Computed values

With r2SCAN+rVV10 with HSE06 band edges, we obtain for sodium-site praseodymium (Pr_Na) in antifluorite sodium selenide (Fm-3m, No. 225) (under the most favorable growth conditions for the defect) (remark: further charges may be stable) a formation energy at the VBM for charge state +2 of -3.32 eV and a formation energy at the VBM for charge state +1 of -1.22 eV.